Q: What does HSE06 give for Nb2OTe4Cl10 (space group P-1)?
A: The density-of-states mass of the electrons in HSE06 is 1.62 mₑ, the complexity factor of the electrons in HSE06 is 1, the electron mass in HSE06, in the lightest direction is 0.94 mₑ, the electron mass in HSE06, in the heaviest direction is 3.51 mₑ, the least vertical distance from the electrons' band to the next, near its edge, in HSE06 is 0.68 eV and the assured complexity factor of the electrons in HSE06 is 1.

Q: What does HSE06 with spin-orbit coupling where it matters, at 300 K give for MgHgO2 (space group R-3m)?
A: The density-of-states mass of the electrons in HSE06 is 1.94 mₑ.